Simulation summary

At the DFT-r2SCAN level, Sr2NbMoO6 (I4/m) shows a volume of 13.0 Å³ per atom.